Computed values

Holes in tetragonal MoSi2 was studied in r²SCAN + spin-orbit coupling (remark: The undoped crystal's own electrons and holes change the coefficient by 10 μV/K or more up to 10²¹ per cm³ at 300 K, up to 10²¹ at 600 K and up to 10²¹ at 900 K, and the second set's often at heavier doping and lower temperature too. Those values hang on the overlap, and on giving electrons and holes the same relaxation time. HSE06 gives these bands no gap), where its Seebeck coefficient at 900 K and a carrier concentration of 1e+18 cm⁻³ equals 1 μV/K, its Seebeck coefficient at 900 K and a carrier concentration of 1e+19 cm⁻³ equals 1 μV/K, its Seebeck coefficient at 900 K and a carrier concentration of 1e+20 cm⁻³ equals 1 μV/K and its Seebeck coefficient at 900 K and a carrier concentration of 1e+21 cm⁻³ equals 10 μV/K.
Within r²SCAN + spin-orbit coupling, holes in trigonal ZrLi2F6 (remark: The holes are so heavy that they may hop rather than move in bands, which the calculation assumes) is found to have a Seebeck coefficient at 900 K and a carrier concentration of 1e+18 cm⁻³ of 986 μV/K, a Seebeck coefficient at 900 K and a carrier concentration of 1e+19 cm⁻³ of 788 μV/K, a Seebeck coefficient at 900 K and a carrier concentration of 1e+20 cm⁻³ of 590 μV/K and a Seebeck coefficient at 900 K and a carrier concentration of 1e+21 cm⁻³ of 392 μV/K.
Within HSE06 + spin-orbit coupling, holes in InLaO3 (P63/mmc, No. 194) is found to have a Seebeck coefficient at 900 K and a carrier concentration of 1e+18 cm⁻³ of 889 μV/K, a Seebeck coefficient at 900 K and a carrier concentration of 1e+19 cm⁻³ of 691 μV/K, a Seebeck coefficient at 900 K and a carrier concentration of 1e+20 cm⁻³ of 492 μV/K and a Seebeck coefficient at 900 K and a carrier concentration of 1e+21 cm⁻³ of 293 μV/K.
Within HSE06 + spin-orbit coupling, holes in monoclinic InVO4 (C2/m) is found to have a Seebeck coefficient at 900 K and a carrier concentration of 1e+18 cm⁻³ of 812 μV/K, a Seebeck coefficient at 900 K and a carrier concentration of 1e+19 cm⁻³ of 614 μV/K, a Seebeck coefficient at 900 K and a carrier concentration of 1e+20 cm⁻³ of 416 μV/K and a Seebeck coefficient at 900 K and a carrier concentration of 1e+21 cm⁻³ of 225 μV/K.
Conduction-band electrons in IrScF6 (R-3, No. 148) was studied in r²SCAN + spin-orbit coupling, where its Seebeck coefficient at 900 K and a carrier concentration of 1e+18 cm⁻³ equals -826 μV/K, its Seebeck coefficient at 900 K and a carrier concentration of 1e+19 cm⁻³ equals -628 μV/K, its Seebeck coefficient at 900 K and a carrier concentration of 1e+20 cm⁻³ equals -430 μV/K and its Seebeck coefficient at 900 K and a carrier concentration of 1e+21 cm⁻³ equals -231 μV/K.
Conduction-band electrons in HfS2O8 (Pnma, No. 62) was studied in r²SCAN + spin-orbit coupling, where its Seebeck coefficient at 900 K and a carrier concentration of 1e+18 cm⁻³ equals -758 μV/K, its Seebeck coefficient at 900 K and a carrier concentration of 1e+19 cm⁻³ equals -559 μV/K, its Seebeck coefficient at 900 K and a carrier concentration of 1e+20 cm⁻³ equals -361 μV/K and its Seebeck coefficient at 900 K and a carrier concentration of 1e+21 cm⁻³ equals -165 μV/K.
Within HSE06 + spin-orbit coupling, conduction-band electrons in Bi3LaS6 (P21/m, No. 11) is found to have a Seebeck coefficient at 900 K and a carrier concentration of 1e+18 cm⁻³ of -620 μV/K, a Seebeck coefficient at 900 K and a carrier concentration of 1e+19 cm⁻³ of -427 μV/K, a Seebeck coefficient at 900 K and a carrier concentration of 1e+20 cm⁻³ of -231 μV/K and a Seebeck coefficient at 900 K and a carrier concentration of 1e+21 cm⁻³ of -52 μV/K.
Holes in NbNaN2 (R-3m, No. 166) was studied in HSE06 + spin-orbit coupling, where its Seebeck coefficient at 900 K and a carrier concentration of 1e+18 cm⁻³ equals 704 μV/K, its Seebeck coefficient at 900 K and a carrier concentration of 1e+19 cm⁻³ equals 506 μV/K, its Seebeck coefficient at 900 K and a carrier concentration of 1e+20 cm⁻³ equals 314 μV/K and its Seebeck coefficient at 900 K and a carrier concentration of 1e+21 cm⁻³ equals 156 μV/K.
Within HSE06 + spin-orbit coupling, conduction-band electrons in AlY3C3 (Pmma, No. 51) is found to have a Seebeck coefficient at 900 K and a carrier concentration of 1e+18 cm⁻³ of -3 μV/K, a Seebeck coefficient at 900 K and a carrier concentration of 1e+19 cm⁻³ of -3 μV/K and a Seebeck coefficient at 900 K and a carrier concentration of 1e+20 cm⁻³ of -2 μV/K.
Conduction-band electrons in Rh3ZrB (Pm-3m, No. 221) was studied in r²SCAN + spin-orbit coupling (remark: The undoped crystal's own electrons and holes change the coefficient by 10 μV/K or more up to 10²⁰ per cm³ at 300 K, up to 10²⁰ at 600 K and up to 10²⁰ at 900 K, and the second set's often at heavier doping and lower temperature too. Those values, of which some even have their sign reversed, hang on the overlap, and on giving electrons and holes the same relaxation time. r2SCAN can close a real gap. HSE06 gives these bands no gap), where its Seebeck coefficient at 900 K and a carrier concentration of 1e+18 cm⁻³ equals 5 μV/K, its Seebeck coefficient at 900 K and a carrier concentration of 1e+19 cm⁻³ equals 3 μV/K, its Seebeck coefficient at 900 K and a carrier concentration of 1e+20 cm⁻³ equals -18 μV/K and its Seebeck coefficient at 900 K and a carrier concentration of 1e+21 cm⁻³ equals -68 μV/K.
Within r²SCAN + spin-orbit coupling, holes in AlAgSiSe4 (I-4, No. 82) is found to have a Seebeck coefficient at 900 K and a carrier concentration of 1e+18 cm⁻³ of 767 μV/K, a Seebeck coefficient at 900 K and a carrier concentration of 1e+19 cm⁻³ of 569 μV/K, a Seebeck coefficient at 900 K and a carrier concentration of 1e+20 cm⁻³ of 372 μV/K and a Seebeck coefficient at 900 K and a carrier concentration of 1e+21 cm⁻³ of 179 μV/K.
Within r²SCAN + spin-orbit coupling, holes in Sc2Te3 (R-3, No. 148) (remark: The undoped crystal's own electrons and holes change the coefficient by 10 μV/K or more up to 10¹⁸ per cm³ at 300 K, up to 10¹⁹ at 600 K and up to 10²⁰ at 900 K, and the second set's often at heavier doping and lower temperature too. Those values hang on the gap, and on giving electrons and holes the same relaxation time. r2SCAN usually makes a gap too narrow. HSE06 gives these bands a gap of 0.56 eV) is found to have a Seebeck coefficient at 900 K and a carrier concentration of 1e+18 cm⁻³ of 102 μV/K, a Seebeck coefficient at 900 K and a carrier concentration of 1e+19 cm⁻³ of 114 μV/K and a Seebeck coefficient at 900 K and a carrier concentration of 1e+20 cm⁻³ of 128 μV/K.
Holes in Ba2LaSbO6 (C2/m) was studied in HSE06 + spin-orbit coupling (remark: The holes are so heavy that they may hop rather than move in bands, which the calculation assumes), where its Seebeck coefficient at 900 K and a carrier concentration of 1e+18 cm⁻³ equals 886 μV/K, its Seebeck coefficient at 900 K and a carrier concentration of 1e+19 cm⁻³ equals 688 μV/K, its Seebeck coefficient at 900 K and a carrier concentration of 1e+20 cm⁻³ equals 490 μV/K and its Seebeck coefficient at 900 K and a carrier concentration of 1e+21 cm⁻³ equals 292 μV/K.
Holes in CaCu2S2 (P-3m1) was studied in HSE06 + spin-orbit coupling, where its Seebeck coefficient at 900 K and a carrier concentration of 1e+18 cm⁻³ equals 727 μV/K, its Seebeck coefficient at 900 K and a carrier concentration of 1e+19 cm⁻³ equals 529 μV/K, its Seebeck coefficient at 900 K and a carrier concentration of 1e+20 cm⁻³ equals 334 μV/K and its Seebeck coefficient at 900 K and a carrier concentration of 1e+21 cm⁻³ equals 154 μV/K.
Holes in Sc2AlF9 (P-3m1) was studied in HSE06 + spin-orbit coupling, where its Seebeck coefficient at 900 K and a carrier concentration of 1e+18 cm⁻³ equals 889 μV/K, its Seebeck coefficient at 900 K and a carrier concentration of 1e+19 cm⁻³ equals 691 μV/K, its Seebeck coefficient at 900 K and a carrier concentration of 1e+20 cm⁻³ equals 492 μV/K and its Seebeck coefficient at 900 K and a carrier concentration of 1e+21 cm⁻³ equals 293 μV/K.
Within HSE06 + spin-orbit coupling, conduction-band electrons in AlAgGeSe4 (I-4, No. 82) is found to have a Seebeck coefficient at 900 K and a carrier concentration of 1e+18 cm⁻³ of -622 μV/K, a Seebeck coefficient at 900 K and a carrier concentration of 1e+19 cm⁻³ of -425 μV/K, a Seebeck coefficient at 900 K and a carrier concentration of 1e+20 cm⁻³ of -240 μV/K and a Seebeck coefficient at 900 K and a carrier concentration of 1e+21 cm⁻³ of -107 μV/K.